When rhombohedral C2HfV2 in R-3m is calculated with PET-OMAD-S (machine-learned potential), the lowest zone-center optical phonon frequency (negative if imaginary) is 158.7 1/cm. When the 119Sn Mössbauer spectrum of cubic Ca3Ir4Sn4 in I-43m is calculated with r2SCAN, the Sn Mössbauer shift δ (w.r.t. CaSnO3 or SnO2) is 1.63 mm/s, the tin quadrupole splitting Δ is 1.83 mm/s, the principal component of the electric field gradient at the tin site is -22.1 ×10²¹ V/m² and the Sn quadrupolar asymmetry parameter ηQ is 0.00.